DFT results

According to DFT-r2SCAN, BaAg2TiO4 in I222 has a vibrational entropy S_vib at T = 50 K of 38.4 J/(mol K), a vibrational entropy S_vib at T = 100 K of 95.2 J/(mol K), a vibrational entropy S_vib at T = 200 K of 182.4 J/(mol K), a vibrational entropy S_vib at T = 298 K of 245.6 J/(mol K), a vibrational entropy S_vib at T = 600 K of 372.0 J/(mol K) and a vibrational entropy S_vib at T = 1000 K of 470.4 J/(mol K).
At the r2SCAN+U level, BaMn(CO3)F2 in P63/m shows a vibrational entropy S_vib at T = 50 K of 19.2 J/(mol K), a vibrational entropy S_vib at T = 100 K of 62.4 J/(mol K), a vibrational entropy S_vib at T = 200 K of 137.6 J/(mol K), a vibrational entropy S_vib at T = 298 K of 193.6 J/(mol K), a vibrational entropy S_vib at T = 600 K of 307.2 J/(mol K) and a vibrational entropy S_vib at T = 1000 K of 400.8 J/(mol K).
At the r2SCAN+rVV10 level, Ba2TmInSe5 in Cmc21 shows a vibrational entropy S_vib at T = 50 K of 60.3 J/(mol K), a vibrational entropy S_vib at T = 100 K of 159.3 J/(mol K), a vibrational entropy S_vib at T = 200 K of 294.3 J/(mol K), a vibrational entropy S_vib at T = 298 K of 379.8 J/(mol K), a vibrational entropy S_vib at T = 600 K of 533.7 J/(mol K) and a vibrational entropy S_vib at T = 1000 K of 648.0 J/(mol K).
According to r2SCAN+U, EuFeTeO6 in P-31c has a vibrational entropy S_vib at T = 50 K of 12.6 J/(mol K), a vibrational entropy S_vib at T = 100 K of 44.1 J/(mol K), a vibrational entropy S_vib at T = 200 K of 113.4 J/(mol K), a vibrational entropy S_vib at T = 298 K of 174.6 J/(mol K), a vibrational entropy S_vib at T = 600 K of 309.6 J/(mol K) and a vibrational entropy S_vib at T = 1000 K of 418.5 J/(mol K).
According to DFT-r2SCAN, Ba2ScHO3 in I4mm has a vibrational entropy S_vib at T = 50 K of 16.8 J/(mol K), a vibrational entropy S_vib at T = 100 K of 53.2 J/(mol K), a vibrational entropy S_vib at T = 200 K of 117.6 J/(mol K), a vibrational entropy S_vib at T = 298 K of 168.7 J/(mol K), a vibrational entropy S_vib at T = 600 K of 275.1 J/(mol K) and a vibrational entropy S_vib at T = 1000 K of 360.5 J/(mol K).
According to DFT-r2SCAN, Sr2ZnPtO6 in R-3 has a vibrational entropy S_vib at T = 50 K of 23 J/(mol K), a vibrational entropy S_vib at T = 100 K of 76 J/(mol K), a vibrational entropy S_vib at T = 200 K of 176 J/(mol K), a vibrational entropy S_vib at T = 298 K of 253 J/(mol K), a vibrational entropy S_vib at T = 600 K of 410 J/(mol K) and a vibrational entropy S_vib at T = 1000 K of 533 J/(mol K).
According to DFT-r2SCAN, NiCu3 in Pm-3m has a vibrational entropy S_vib at T = 50 K of 6.8 J/(mol K), a vibrational entropy S_vib at T = 100 K of 33.2 J/(mol K), a vibrational entropy S_vib at T = 200 K of 84.0 J/(mol K), a vibrational entropy S_vib at T = 298 K of 120.0 J/(mol K), a vibrational entropy S_vib at T = 600 K of 186.8 J/(mol K) and a vibrational entropy S_vib at T = 1000 K of 237.2 J/(mol K).
According to DFT-r2SCAN, Cd3O2S in Cc has a vibrational entropy S_vib at T = 50 K of 32.4 J/(mol K), a vibrational entropy S_vib at T = 100 K of 74.4 J/(mol K), a vibrational entropy S_vib at T = 200 K of 141.0 J/(mol K), a vibrational entropy S_vib at T = 298 K of 190.8 J/(mol K), a vibrational entropy S_vib at T = 600 K of 288.6 J/(mol K) and a vibrational entropy S_vib at T = 1000 K of 363.0 J/(mol K).